DFT results

CuInAl2Ga2O8 [No. 44] / r²SCANh / unit cell volume (Z = 2): 288.0 Å³ / volume per atom: 10.28 Å³
ZnTe [F-43m] / PET-OMAD-S (machine-learned potential) / unit cell volume (8 atoms): 224.1 Å³
WN [No. 12] / PBEsol / unit cell volume (8 atoms): 85.48 Å³
Pt4PbSb3 [No. 44] / r²SCAN / unit cell volume (Z = 2): 339.7 Å³